{"compound": "trigonal In₄Sc₂O₉", "space_group": "P3̄c1, No. 165", "system": "O-site Cl, 12g (0.04, 0.36, 0.92)", "method": "HSE06", "trap level E_t − E_v (+1/0) [eV]": 3.99, "trap depth E_c − E_t (+1/0) [eV]": 0.02}
{"compound": "monoclinic lead sesquioxide", "space_group": "P2₁/c, No. 14", "system": "O-site C, reduced coordinates (0.06, 0.07, 0.36), position 4e", "method": "DD-RSH-CAM", "trap level E_t − E_v (+4/+3) [eV]": 0.71, "trap depth E_c − E_t (+4/+3) [eV]": 1.70, "trap level E_t − E_v (+3/+2) [eV]": 0.80, "trap depth E_c − E_t (+3/+2) [eV]": 1.61}